Na4SbVAs4 (space group #23) by GGA-PBE -> unit cell volume (20 atoms) 553.7 Å³
Ba2(O2)F2 (space group #12) by r²SCAN -> unit cell volume (12 atoms) 216.4 Å³, volume per atom 18.03 Å³
fcc platinum by DFT-LDA -> unit cell volume (4 atoms) 58.76 Å³
EuZn3In (space group #107) by GGA-PBEsol -> unit cell volume (10 atoms) 203.8 Å³, volume per atom 20.38 Å³
Ag5Cu (space group #123) by r²SCAN+SOC -> unit cell volume 97.86 Å³, number of formula units Z 1
Fe2MnGe (space group Fm-3m) by GGA-PBE -> unit cell volume (Z = 4) 185.1 Å³
Gd2CN2O2 (space group #164) by r²SCAN -> unit cell volume (7 atoms) 101.7 Å³
KGeAs (space group #160) by SG4 -> unit cell volume (hexagonal axes) 240.9 Å³, number of atoms in the cell 9, volume per atom 26.76 Å³
CsLuSe2 (space group #166) by GGA-PBEsol -> unit cell volume (hexagonal axes) 361.0 Å³, number of formula units Z 3
HfZr5N6 (space group #12) by r²SCAN -> unit cell volume 287.5 Å³, number of formula units Z 2, volume per atom 11.98 Å³
Ho3Tm (space group P-6m2) by r²SCAN -> unit cell volume 124.3 Å³, number of atoms in the cell 4
TaTi2Ru3 (space group #123) by r²SCAN -> unit cell volume 88.97 Å³, number of atoms in the cell 6
C10H4Br4N2 (space group #9) by r²SCAN+D3(BJ)-ATM -> unit cell volume 1229 Å³, number of formula units Z 4
cubic perovskite BaMoO3 (space group Pm-3m) by PET-OMat-S (machine-learned potential) -> unit cell volume 70.76 Å³, number of formula units Z 1
Ba3SrNb2O9 (space group #164) by BEEF-vdW -> unit cell volume (Z = 1) 244.2 Å³
magnesium telluride (MgTe) (space group #160) by GGA-PBEsol -> unit cell volume (hexagonal axes, 18 atoms) 600.8 Å³, volume per atom 33.38 Å³
PdGeSe (space group #29) by r²SCAN -> unit cell volume 224.9 Å³, number of atoms in the cell 12
LaDy5Al6O18 (space group Pmc21) by r²SCAN -> unit cell volume (60 atoms) 616.8 Å³, volume per atom 10.28 Å³
KYPt2Bi2 (space group #25) by PET-MAD-S 1.6 (machine-learned potential) -> unit cell volume (Z = 1) 160.8 Å³, volume per atom 26.80 Å³
VFe5CoPd (space group #123) by r²SCAN -> unit cell volume (16 atoms) 198.6 Å³
TiIrGe (space group #62) by DFT-LDA -> unit cell volume 178.0 Å³, number of formula units Z 4
TiMoS2Se2 (space group #156) by PBE+D3(BJ) -> unit cell volume 113.9 Å³, number of formula units Z 1
VPd2 (space group #63) by r²SCAN -> unit cell volume (12 atoms) 171.5 Å³
Cs2AgI5 (space group #6) by r²SCAN+rVV10 -> unit cell volume (16 atoms) 698.6 Å³
SnGeSi6 (space group #25) by GGA-PBEsol -> unit cell volume 175.9 Å³, number of atoms in the cell 8
CuCa2GaTe4 (space group #121) by r²SCAN -> unit cell volume 561.9 Å³, number of atoms in the cell 16
RhIrAs (space group F-43m) by r²SCAN -> unit cell volume 186.1 Å³, number of formula units Z 4, volume per atom 15.51 Å³
BiCuF6 (space group #225) by r²SCAN -> unit cell volume 554.9 Å³, number of atoms in the cell 32
HfSn4SSe9 (space group #8) by PET-MAD-S 1.6+D3(BJ) (machine-learned potential) -> unit cell volume 771.8 Å³, number of atoms in the cell 30
Cd2AlO4 (space group #139) by r²SCAN -> unit cell volume (14 atoms) 156.9 Å³
Rb2RhF6 (space group #164) by SevenNet-l3i5 (machine-learned potential) -> unit cell volume 158.0 Å³, number of atoms in the cell 9
K2ThSnS4 (space group #10) by r²SCAN -> unit cell volume 225.1 Å³, number of atoms in the cell 8, volume per atom 28.14 Å³